First-principles data

Within DFT (r2SCAN), the Al 2p core level of Al<sub>2</sub>Au<sub>8</sub>Sn (C2/m, monoclinic) (reference: aluminium, in space group 225) is found to have a binding energy below the Fermi energy of 73.50 eV, a core-electron binding energy shift (ΔCEBE) of 0.80 eV, an initial-state contribution to the core-level shift of 0.63 eV and a final-state contribution to the core-level shift of 0.16 eV.
Within r2SCAN+U, CeNiO<sub>6</sub>Te (P4<sub>2</sub>nm, tetragonal) is found to have a formation enthalpy of -2.01 eV/atom.
Within DFT (r2SCAN), Rh<sub>3</sub>Te<sub>8</sub> (P2<sub>1</sub>2<sub>1</sub>2, orthorhombic) is found to have a volumetric mass density of 7.79 g/cm³, a decomposition energy (negative if stable) of 17 meV atom⁻¹, a cohesive energy of the solid of 3.51 eV/atom and a density of states at the Fermi level of 0.43 per eV per atom.
GaPt<sub>8</sub> (I4/mmm, tetragonal) was studied in DFT (r2SCAN), where its formation enthalpy equals -0.20 eV/atom.
Within DFT (r2SCAN), Ge<sub>2</sub>HfO<sub>8</sub>Pb (Cmmm, orthorhombic) is found to have a volume of 11.3 Å³ per atom.
AsCoLi (P4/nmm, tetragonal) was studied in DFT (r2SCAN), where its formation enthalpy equals -0.47 eV/atom.
BSc<sub>2</sub> (R-3m, rhombohedral) was studied in DFT (r2SCAN), where its net spin moment equals 0.00 μ_B/atom.
Bi<sub>4</sub>Fe<sub>5</sub>LaO<sub>15</sub> (P1, triclinic) was studied in r2SCAN+U, where its net spin moment equals 0.00 μ_B/atom.
orthorhombic V<sub>3</sub>B<sub>4</sub>(001) covered by fcc Cu(111) was studied in r2SCAN+rVV10, where its work of separation (WoS) equals 3.70 J m-2, its shortest distance across the interface equals 2.38 Å and its work function of Cu minus that of V<sub>3</sub>B<sub>4</sub> equals 0.91 eV.
antiperovskite Mn4N (Pm-3m) (at 6 GPa) was studied in PBEsol+SOC, where its computed E<sub>gap</sub> equals 0.00 eV.
Within DFT (r2SCAN), CsCl-type CoHf(110) is found to have a workfunction of 4.13 eV.
Y2PdPt3Si4 (P-4m2) was studied in DFT (r2SCAN), where its G-modulus equals 54.1 GPa, its E equals 146 GPa, its lateral contraction ratio ν equals 0.35, its volumetric mass density equals 9.51 g/cm³, its incompressibility K equals 162 GPa and its Ranganathan–Ostoja-Starzewski anisotropy index equals 0.61.
Within DFT (r2SCAN), NaCaAs (Pnma) is found to have a NN Na–As separation of 2.91 Å and a NN Ca–As separation of 3.06 Å.
Er4HgS2 (Cmcm) was studied in DFT (r2SCAN) (remark: 4f moments left out), where its net spin moment equals 0.00 μ_B/atom.
Within DFT (r2SCAN), Al<sub>9</sub>Ca<sub>2</sub>Sr<sub>3</sub> (R-3m, rhombohedral) is found to have a C11 of 99.6 GPa, a C12 of 24.9 GPa, a C13 of 21.8 GPa, a C33 of 102 GPa, a C44 of 35.5 GPa and a C14 of 6.0 GPa.
Ga<sub>2</sub>MoNb<sub>2</sub>(100) (P4/mbm, tetragonal) (13.5-Å-thick slab) was studied in DFT (r2SCAN), where its average nearest-neighbor distance ⟨d<sub>NN</sub>⟩ equals 2.581 Å, its separation of the film's two opposite outermost atomic planes equals 12.56 Å and its shortest interatomic distance equals 2.466 Å.
Measurements on Cu2HgSiTe4 (I-42m) find a density of 6.5416 g/cm³ (tetragonal, calculated from X-ray cell). Within r2SCAN+rVV10, stannite Cu2HgSiTe4 (I-42m) is found to have a volumetric mass density of 6.53 g/cm³, a decomposition energy (negative if stable) of 0 meV atom⁻¹ and a cohesive energy of the solid of 3.11 eV/atom.
Within DFT (r2SCAN), Ta<sub>5</sub>TiW<sub>2</sub> (I4/mmm, tetragonal) is found to have an imaginary part of the interband dielectric function at 0.5 eV of 94, an imaginary part of the interband dielectric function at 0.75 eV of 28, an imaginary part of the interband dielectric function at 1 eV of 23, an imaginary part of the interband dielectric function at 1.25 eV of 21, an imaginary part of the interband dielectric function at 1.5 eV of 15 and an imaginary part of the interband dielectric function at 2 eV of 14.
Within r2SCAN+rVV10, C<sub>26</sub>H<sub>24</sub>Cd<sub>2</sub>N<sub>6</sub>O<sub>14</sub> (P-1, triclinic) is found to have a N 2p PDOS per atom integrated over occupied states of 2.9, a band center ε_2p − E<sub>VBM</sub> of occupied N states of -5.44 eV, a H 1s PDOS per atom integrated over occupied states of 0.6, a band center ε_1s − E<sub>VBM</sub> of occupied H states of -5.79 eV, a Cd 4d PDOS per atom integrated over occupied states of 10 and a band center ε_4d − E<sub>VBM</sub> of occupied Cd states of -6.30 eV.
Within HSE06 with spin–orbit coupling, CB electrons in BiCaO<sub>3</sub> (R3, rhombohedral) is found to have a 900 K Seebeck coefficient when doped to 1e+18 carriers per cubic centimeter of -676 uV/K, a 900 K Seebeck coefficient when doped to 1e+19 carriers per cubic centimeter of -478 uV/K, a 900 K Seebeck coefficient when doped to 1e+20 carriers per cubic centimeter of -284 uV/K and a 900 K Seebeck coefficient when doped to 1e+21 carriers per cubic centimeter of -116 uV/K.
Within r2SCAN+rVV10, ScTe3 (P21/m) is found to have a volume of 29.9 Å³ per atom.
Within DFT-PBEsol, CoNiO<sub>2</sub>Te<sub>2</sub> (P4mm, tetragonal) (-1.2% equibiaxial strain in (001)) is found to have a lowest zone-center optical phonon frequency (negative if imaginary) of 44.00 cm^-1.
Within hybrid DFT (HSE06), AlCrFeW (F-43m, cubic) is found to have a D(E) averaged from about 0.4 eV below to about 0.4 eV above E<sub>F</sub> of 0.502 states/eV per atom, a spin polarisation in the vicinity of the Fermi level of -98.59 % and a maximum local spin moment of 1.953 μB.
Be<sub>4</sub>Pt<sub>5</sub>Zn (P4/mmm, tetragonal) was studied in DFT (r2SCAN), where its mean Bader basin volume V<sub>Bader</sub> of Pt equals 20.2 Å3, its mean Bader basin volume V<sub>Bader</sub> of Be equals 1.9 Å3 and its mean Bader basin volume V<sub>Bader</sub> of Zn equals 10.6 Å3.
Within DFT (r2SCAN), HfTa2C2 (Immm) is found to have a net spin moment of 0.00 μ_B/atom.
Cl<sub>6</sub>CrCsRb<sub>2</sub> (P2<sub>1</sub>/c, monoclinic) was studied in r2SCAN+U+rVV10, where its depth of the opposite-spin VBM below the overall VBM equals 0.05 eV and its energy of the other spin channel's band edge above the conduction band minimum equals 1.33 eV.
Within WC, CaSe<sub>2</sub>Zn (R-3m, rhombohedral) is found to have a computed E<sub>gap</sub> of 1.49 eV.
Ga<sub>2</sub>HfZr (Amm2, orthorhombic) was studied in DFT (r2SCAN), where its mean Bader basin volume V<sub>Bader</sub> of Hf equals 16.6 Å3, its mean Bader basin volume V<sub>Bader</sub> of Zr equals 16.0 Å3 and its mean Bader basin volume V<sub>Bader</sub> of Ga equals 21.4 Å3.
Within DFT (r2SCAN), Ga<sub>2</sub>InN<sub>3</sub>Zr<sub>6</sub> (C2/m, monoclinic) (with the lattice vectors of Zr<sub>6</sub>AlGa<sub>2</sub>N<sub>3</sub>) is found to have a lowest zone-center optical phonon frequency (negative if imaginary) of 82.21 cm^-1.
FeReZr (Amm2, orthorhombic) was studied in DFT (r2SCAN), where its volume equals 16.2 Å³ per atom.
Within r2SCAN+rVV10, C4H8N10O2 (P-1) is found to have a VB1–VB2 splitting of 0.11 eV.
Within hybrid DFT (HSE06), Sb in place of Si at the interface of NiSi2(001) on Si(001) (1.69×10¹⁴ per cm²) (remark: an idealized interface; the same calculation in r2SCAN failed its lab check) is found to have an energy of the substitutional solute deep inside the Si region, relative to the primary interface site of 0.27 eV, an E(Si site, 3rd atomic layer of Si) − E(main interface site) of 0.00 eV and an E<sub>rel</sub> (Si site, NiSi<sub>2</sub> interior, main interface site = 0) of 1.15 eV.